{"formula": "C22H8F8", "sg": "P-1, No. 2", "case": "self-trapped hole (STH)", "xc": "r2SCAN+rVV10", "energy gain upon self-trapping [eV]": 0.18, "energy level above the valence band maximum [eV]": 0.38, "lattice distortion energy [eV]": 0.20}
{"formula": "K2HfH6", "sg": "P-62m, No. 189", "case": "self-trapped hole (STH)", "xc": "r2SCAN", "energy gain upon self-trapping [eV]": 0.85, "energy level above the valence band maximum [eV]": 2.96, "lattice distortion energy [eV]": 2.11, "hopping barrier [eV]": 0.51}